DFT results

Ag3BO3 (P63/mmc)
functional: HSE
theoretical VBM–CBM gap: 0.63 eV

O₄TiV (Pmn2₁, orthorhombic), fixed VWO₄ cell
functional: HSE
net spin moment: 0.17 μB/atom